{"formula": "BiAsO4", "sg": "I41/a", "xc": "r²SCAN", "bismuth phonon band centre [cm-1]": 91, "arsenic phonon band centre [cm-1]": 321, "oxygen phonon band centre [cm-1]": 435}
{"formula": "monoclinic Bi2 Se7 Sn4", "sg": "C2/m", "xc": "r²SCAN+rVV10", "bismuth phonon band centre [cm-1]": 65, "tin phonon band centre [cm-1]": 81, "selenium phonon band centre [cm-1]": 104}
{"formula": "monoclinic Co3 O6 Y1", "sg": "C2/m", "xc": "r²SCAN+U", "yttrium phonon band centre [cm-1]": 170, "cobalt phonon band centre [cm-1]": 357, "oxygen phonon band centre [cm-1]": 520}
{"formula": "AlNb(PO4)2(SO4)", "sg": "Cc", "xc": "r²SCAN", "aluminum phonon band centre [cm-1]": 396, "niobium phonon band centre [cm-1]": 281, "phosphorus phonon band centre [cm-1]": 654, "sulfur phonon band centre [cm-1]": 710, "oxygen phonon band centre [cm-1]": 525}
{"formula": "rhombohedral F6 Mg1 Mn1", "sg": "R-3", "xc": "r²SCAN+U", "magnesium phonon band centre [cm-1]": 326, "manganese phonon band centre [cm-1]": 394, "fluorine phonon band centre [cm-1]": 333}
{"formula": "kusachiite (copper bismuth oxide)", "xc": "r²SCAN", "bismuth phonon band centre [cm-1]": 107, "copper phonon band centre [cm-1]": 222, "oxygen phonon band centre [cm-1]": 388}
{"formula": "rhombohedral Ba1 Ga2 O7 Sb2", "sg": "R32", "xc": "r²SCAN", "barium phonon band centre [cm-1]": 87, "gallium phonon band centre [cm-1]": 254, "antimony phonon band centre [cm-1]": 163, "oxygen phonon band centre [cm-1]": 422}
{"formula": "cubic Al1 Rh1 Ru1 Ti1", "sg": "F-43m", "xc": "r²SCAN", "titanium phonon band centre [cm-1]": 260, "ruthenium phonon band centre [cm-1]": 195, "rhodium phonon band centre [cm-1]": 184, "aluminum phonon band centre [cm-1]": 311}
{"formula": "hexagonal zirconium monoxide", "xc": "r²SCAN", "first moment of the normalized phonon density of states [cm-1]": 332, "Debye characteristic temperature from the first moment of the phonon spectrum [K]": 636, "max. phononic bandgap width [cm-1]": 64, "vibrational energy at 0 K [meV/atom]": 61.7, "isochoric specific heat capacity (298 K) [J g⁻¹ K⁻¹]": 0.371}
{"formula": "orthorhombic Cs2 Ga1 Sb2", "sg": "Pnma", "xc": "r²SCAN+rVV10", "cesium phonon band centre [cm-1]": 51, "gallium phonon band centre [cm-1]": 154, "antimony phonon band centre [cm-1]": 97}
{"formula": "trigonal Ga6 N1 Ti10", "sg": "P-31m", "xc": "r²SCAN", "titanium phonon band centre [cm-1]": 218, "gallium phonon band centre [cm-1]": 176, "nitrogen phonon band centre [cm-1]": 443}
{"formula": "Sc2Te", "sg": "Pnma", "xc": "r²SCAN", "scandium phonon band centre [cm-1]": 180, "tellurium phonon band centre [cm-1]": 117}
{"formula": "orthorhombic Ba2 La2 O5", "sg": "Pnma", "xc": "r²SCAN", "barium phonon band centre [cm-1]": 94, "lanthanum phonon band centre [cm-1]": 133, "oxygen phonon band centre [cm-1]": 288}
{"formula": "TiRhSi", "sg": "Pnma", "xc": "r²SCAN", "titanium phonon band centre [cm-1]": 199, "rhodium phonon band centre [cm-1]": 171, "silicon phonon band centre [cm-1]": 339}
{"formula": "epsilon-FeSi-type nickel monosilicide", "xc": "r²SCAN", "nickel phonon band centre [cm-1]": 175, "silicon phonon band centre [cm-1]": 298}
{"formula": "monoclinic Cu1 In1 Mo2 O8", "sg": "C2/c", "xc": "r²SCAN", "copper phonon band centre [cm-1]": 135, "indium phonon band centre [cm-1]": 161, "molybdenum phonon band centre [cm-1]": 268, "oxygen phonon band centre [cm-1]": 444}
{"formula": "double perovskite NaLa2OsO6", "xc": "r²SCAN", "sodium phonon band centre [cm-1]": 254, "lanthanum phonon band centre [cm-1]": 126, "osmium phonon band centre [cm-1]": 189, "oxygen phonon band centre [cm-1]": 399}
{"formula": "orthorhombic Ca2 Mg1 Pt2", "sg": "Immm", "xc": "r²SCAN", "calcium phonon band centre [cm-1]": 170, "magnesium phonon band centre [cm-1]": 244, "platinum phonon band centre [cm-1]": 83}
{"formula": "orthorhombic Al1 Cu1 S4 Ti1", "sg": "Imma", "xc": "r²SCAN", "copper phonon band centre [cm-1]": 137, "aluminum phonon band centre [cm-1]": 258, "titanium phonon band centre [cm-1]": 181, "sulfur phonon band centre [cm-1]": 265}
{"formula": "orthorhombic Ba1 Ca1 P2 Zn1", "sg": "Cmc2_1", "xc": "r²SCAN+rVV10", "barium phonon band centre [cm-1]": 88, "calcium phonon band centre [cm-1]": 166, "zinc phonon band centre [cm-1]": 145, "phosphorus phonon band centre [cm-1]": 228}
{"formula": "CsCl-type strontium sulfide", "xc": "r²SCAN", "strontium phonon band centre [cm-1]": 100, "sulfur phonon band centre [cm-1]": 179}
{"formula": "orthorhombic F2 Ge1 O4 V2", "sg": "Pnma", "xc": "r²SCAN+U", "germanium phonon band centre [cm-1]": 300, "vanadium phonon band centre [cm-1]": 308, "oxygen phonon band centre [cm-1]": 489, "fluorine phonon band centre [cm-1]": 311}
{"formula": "Ba3Fe2TiO9", "sg": "P63mc", "xc": "r²SCAN+U", "barium phonon band centre [cm-1]": 111, "iron phonon band centre [cm-1]": 271, "titanium phonon band centre [cm-1]": 324, "oxygen phonon band centre [cm-1]": 376}
{"formula": "monoclinic tantalum triselenide (TaSe3)", "sg": "P2_1/m", "xc": "r²SCAN+rVV10", "first moment of the normalized phonon density of states [cm-1]": 159, "Debye characteristic temperature from the first moment of the phonon spectrum [K]": 305, "max. phononic bandgap width [cm-1]": 0, "vibrational energy at 0 K [meV/atom]": 29.6, "isochoric specific heat capacity (298 K) [J g⁻¹ K⁻¹]": 0.226}
{"formula": "L21 Ni2ZrIn", "xc": "r²SCAN", "nickel phonon band centre [cm-1]": 130, "zirconium phonon band centre [cm-1]": 167, "indium phonon band centre [cm-1]": 139}
{"formula": "CaInAlS4", "sg": "Cmcm", "xc": "r²SCAN", "calcium phonon band centre [cm-1]": 180, "indium phonon band centre [cm-1]": 122, "aluminum phonon band centre [cm-1]": 326, "sulfur phonon band centre [cm-1]": 235}
{"formula": "triclinic As6 Ba2 Cu7 O24", "sg": "P-1", "xc": "r²SCAN", "barium phonon band centre [cm-1]": 103, "copper phonon band centre [cm-1]": 190, "arsenic phonon band centre [cm-1]": 322, "oxygen phonon band centre [cm-1]": 458}
{"formula": "triclinic MnC10O2N8H8", "sg": "P-1", "xc": "r²SCAN+rVV10", "manganese phonon band centre [cm-1]": 178, "carbon phonon band centre [cm-1]": 840, "oxygen phonon band centre [cm-1]": 465, "nitrogen phonon band centre [cm-1]": 648, "hydrogen phonon band centre [cm-1]": 1635}
{"formula": "trigonal barium antimonate (BaSb2O6)", "sg": "P-31m", "xc": "r²SCAN", "barium phonon band centre [cm-1]": 92, "antimony phonon band centre [cm-1]": 239, "oxygen phonon band centre [cm-1]": 457}
{"formula": "monoclinic C4H10CdCl4F6N2", "sg": "C2/c", "xc": "r²SCAN+rVV10", "nitrogen phonon band centre [cm-1]": 709, "hydrogen phonon band centre [cm-1]": 1736, "cadmium phonon band centre [cm-1]": 104, "carbon phonon band centre [cm-1]": 923, "chlorine phonon band centre [cm-1]": 146, "fluorine phonon band centre [cm-1]": 373}
{"formula": "rhombohedral As2 K1 Pa1", "sg": "R-3m", "xc": "r²SCAN+rVV10", "potassium phonon band centre [cm-1]": 118, "protactinium phonon band centre [cm-1]": 107, "arsenic phonon band centre [cm-1]": 146}
{"formula": "orthorhombic Al1 In1 S3", "sg": "Cmc2_1", "xc": "r²SCAN+rVV10", "indium phonon band centre [cm-1]": 128, "aluminum phonon band centre [cm-1]": 253, "sulfur phonon band centre [cm-1]": 256}